NaPdPS4 (I4/mcm) was studied in r2SCAN+rVV10, where its cell volume (Z = 4) equals 642.3 Å³. Within r2SCAN+rVV10, Bi2Cs3P3S12 (P21/c) is found to have a volume of the unit cell of 2259 Å³ and a number of formula units Z of 4. Within PBE, Mg5In2 intermetallic (C2/m) is found to have a conventional cell volume (Z = 4) of 655.5 Å³. Bi2S2Te (Cm) was studied in LDA, where its cell volume (10 atoms) equals 270.3 Å³. Within HSE06, GaInS2Se (Cmc21) is found to have a unit-cell volume (20 atoms) of 512.8 Å³ and a volume per atom of 25.64 Å³. Within r2SCAN+rVV10, Rb5Cd2Tl11 (Amm2) is found to have a volume of the conventional unit cell (36 atoms) of 1269 Å³ and a volume per atom of 35.25 Å³. Ca16Cr15VO48 (P-1) was studied in r2SCAN+U, where its unit cell volume equals 840.8 Å³ and its number of atoms in the cell equals 80. Within HSE06, strontium copper indium germanide (SrCuIn2Ge) (I4mm) is found to have a unit-cell volume of 232.6 Å³ and a number of atoms in the cell of 10. AsO4Rb2Tl (Imm2) was studied in MACE-MPA-0 (machine-learned potential), where its unit cell volume (Z = 2) equals 345.4 Å³ and its volume per atom equals 21.59 Å³. calcium fluoride (CaF2) (Fm-3m) was studied in PBE, where its cell volume V equals 166.4 Å³ and its number of atoms in the cell equals 12. Within r2SCAN, Y4Ir2Pd intermetallic (C2/m) is found to have a unit cell volume of 319.3 Å³, a number of atoms in the cell of 14 and a volume per atom of 22.81 Å³. AlIn4PSb4 (Imm2) was studied in r2SCAN, where its unit cell volume equals 635.5 Å³ and its number of formula units Z equals 2. AgBaNaPbSe4 (I-4) was studied in SevenNet-0 (machine-learned potential), where its volume of the unit cell (16 atoms) equals 491.1 Å³ and its volume per atom equals 30.69 Å³. Al (I4/mmm) was studied in r2SCAN, where its conventional cell volume (2 atoms) equals 31.95 Å³. Within PBEsol, titanium tantalum carbide (Ti3Ta2C4) (C2/m) is found to have a unit cell volume (Z = 2) of 203.8 Å³. Within TM, zirconium selenide (Zr5Se4) (I4/m) is found to have a cell volume V (Z = 2) of 390.7 Å³.